{"formula": "Ag3TaSe4", "sg": "P-43m", "xc": "r²SCAN+rVV10 and r²SCAN", "hole Fröhlich parameter α_h": 0.263, "binding energy of the hole polaron [meV]": 6.2, "hole-polaron mass m_pol [mₑ]": 0.74, "mean polar LO phonon energy [meV]": 23}
{"formula": "La₃Si₆N₁₁", "sg": "P4bm, #100", "xc": "r2SCAN", "hole Fröhlich parameter α_h": 2.34, "binding energy of the hole polaron [meV]": 163, "hole-polaron mass m_pol [mₑ]": 2.5, "mean polar LO phonon energy [meV]": 67}